formula  space group  theory  remark  energy relative to the P-3m1 structure [meV/atom]
GeP  P-6m2  HSE06+D3(BJ)  doubtful: it includes the strain energy of another functional's geometry  298.6
Au1 Pb2 Pt1  Pmma  WC  doubtful: it includes the strain energy of another functional's geometry  41.39